With r2SCAN meta-GGA, we obtain for Fe2Ru2Ir5 (C2/m) a mean Bader charge (Fe) of 0.70 e, a mean Bader charge (Ru) of 0.14 e and a mean Bader charge (Ir) of -0.34 e. With r2SCAN meta-GGA, we obtain for CaCu2P2 (I4/mmm) a mean Bader charge (Ca) of 1.42 e, a mean Bader charge (Cu) of 0.17 e and a mean Bader charge (P) of -0.88 e. With r2SCAN+rVV10, we obtain for Pd2RhTe6 (C2/m) a mean Bader charge (Pd) of -0.17 e, a mean Bader charge (Rh) of -0.18 e and a mean Bader charge (Te) of 0.08 e. Calculations on TlCrF4 (C2/c) with r2SCAN+U yield a mean Bader charge (Tl) of 0.89 e, a mean Bader charge (Cr) of 2.08 e and a mean Bader charge (F) of -0.74 e. Calculations on Ti5Ge4 (P4_12_12) with r2SCAN meta-GGA yield a mean Bader charge (Ti) of 1.23 e and a mean Bader charge (Ge) of -1.53 e. Calculations on SrCo2GaN (Cmcm) with r2SCAN meta-GGA yield a mean Bader charge (Sr) of 1.40 e, a mean Bader charge (Co) of 0.07 e, a mean Bader charge (Ga) of -0.18 e and a mean Bader charge (N) of -1.36 e. With r2SCAN+rVV10, we obtain for PdBi4 (P4/nbm) a mean Bader charge (Pd) of -0.55 e and a mean Bader charge (Bi) of 0.14 e. With r2SCAN+rVV10, we obtain for ScPuBr5 (P2_1/m) a mean Bader charge (Sc) of 1.80 e, a mean Bader charge (Pu) of 1.65 e and a mean Bader charge (Br) of -0.69 e.